{"compound": "monoclinic Cu₅Ni₂Al", "space_group": "C2/m, No. 12", "system": "under 5 GPa", "method": "r²SCAN", "lattice parameter a [Å]": 8.036, "cell length b [Å]": 3.510, "lattice parameter c [Å]": 7.006, "mass density [g/cm3]": 8.635, "average nearest-neighbour interatomic distance [Å]": 2.466, "shortest Al nearest-neighbour distance [Å]": 2.461}
{"compound": "monoclinic C₇H₇NO₂S", "space_group": "P2₁/c, No. 14", "method": "r²SCAN+rVV10", "m_h* at 5° from [101] [m_0]": 5.5, "m_h* at 5° from [10−1] [m_0]": 32}
{"compound": "orthorhombic Ta₄HfB₆", "space_group": "Cmmm, No. 65", "method": "r²SCAN", "N(E_F) [per eV per atom]": 0.15}
{"compound": "triclinic Be₈Na₆O₁₁", "space_group": "P-1, No. 2", "method": "r²SCAN", "electron DOS effective mass [m_0]": 0.59, "effective density of states for electrons at T = 300 K [cm⁻³]": 1.1e+19, "energy offset of the second conduction band from the first [eV]": 2.37, "m_h* [m_0]": 4.9, "DOS effective mass m*_DOS (holes) [m_0]": 8.7, "effective valence band density of states (300 K) [cm⁻³]": 6.4e+20}
{"compound": "orthorhombic Ba₂OI₂", "space_group": "Ibam, No. 72", "system": "holes", "method": "r²SCAN with spin–orbit coupling", "maximum power factor divided by relaxation time at 300 K [×10¹⁰ W/(m K² s)]": 6.5, "maximum power factor divided by relaxation time at 600 K [×10¹⁰ W/(m K² s)]": 13, "maximum power factor divided by relaxation time at 900 K [×10¹⁰ W/(m K² s)]": 16}
{"compound": "Sr4PbPt4O11", "space_group": "P-1", "method": "r²SCAN", "calculated E_g^dir [eV]": 0.76, "calculated band gap with SOC [eV]": 0.68}
{"compound": "(011)-oriented orthorhombic RuNiLu surface", "space_group": "Imma, No. 74", "system": "NSP calculation", "method": "r²SCAN", "workfunction [eV]": 2.96}
{"compound": "ScTiO", "space_group": "P4/nmm", "method": "r²SCAN", "bulk modulus [GPa]": 148}
{"compound": "omega-phase Ti", "system": "+1.5% [0001] uniaxial strain", "method": "GFN1-xTB (tight binding)", "lowest ω_opt(Γ) (< 0 if imaginary) [cm⁻¹]": -44.02}
{"compound": "cubic RhCr₃", "space_group": "Pm-3n, No. 223", "method": "r²SCAN", "maximum phonon frequency [cm⁻¹]": 277, "first moment of the normalized phonon density of states [cm⁻¹]": 188, "Debye characteristic temperature from the first moment of the phonon spectrum [K]": 360, "largest gap in the phonon spectrum [cm⁻¹]": 0, "zero-point energy [meV atom⁻¹]": 34.9, "constant-volume specific heat (Cv, 298 K) [J/(g K)]": 0.358, "expt.": "Debye temperature 460 K (β A15)"}
{"compound": "hexagonal Tl₂Pd₃Sr", "space_group": "P6/mmm, No. 191", "method": "r²SCAN", "real part of the dielectric function at 633 nm": -6.2, "dielectric loss factor ε″ at 633 nm wavelength": 15}
{"compound": "trigonal Al₇Mg₁₂Ba₂", "space_group": "P-3, No. 147", "method": "r²SCAN", "average QTAIM atomic volume of Ba [Å³]": 29.7, "average QTAIM atomic volume of Mg [Å³]": 9.4, "average QTAIM atomic volume of Al [Å³]": 49.7}